Calculated properties

| Compound | Space group | System | Functional | Remark | Electron effective mass [m_e] |
|---|---|---|---|---|---|
| SnPb5S2Te4 | Cm | - | HSE06 | doubtful | 0.20 |
| TlNbOBr4 | C2 | (010)-plane biaxial strain: -0.8% | r²SCAN+rVV10 | - | 0.93 |
| C22H24S2 | P-1 | at 1.5 GPa | r²SCAN+D3(BJ) | doubtful | 4.53 |
| HgZnTe2 | I-42d | - | r²SCAN+rVV10 | - | 0.06 |
| Ca3Mg2Cu2As4 | P-3m1 | - | optB88-vdW | - | 0.40 |
| AgBSe2 | P-1 | - | r²SCAN+rVV10 | - | 0.50 |
| scheelite CaWO4 | - | - | r²SCAN | - | 3.38 |
| HgInSeCl | P3m1 | - | r²SCAN+rVV10 | - | 0.24 |
| Mg3Zn2Se2Te3 | Imm2 | - | GGA-PBEsol | - | 0.15 |
| Cs3OI | Pm-3m | - | HSE06 | - | 0.34 |
| Ba3SrGe2O6 | P-3m1 | (10-10)-plane biaxial strain: +1% | rMS-RPBEl | doubtful | 1.00 |
| K2HfI2Br4 | I4/mmm | - | r²SCAN+rVV10 | - | 1.30 |
| InGaAlAs3 | Cm | - | r²SCAN | - | 0.07 |
| K5Rb3Th2Se8 | P1 | - | r²SCAN | - | 0.54 |
| RbTlMoS4 | Cmcm | - | r²SCAN+rVV10 | - | 0.52 |
| Sr2ZrPbO6 | Pmna | - | r²SCAN | - | 0.41 |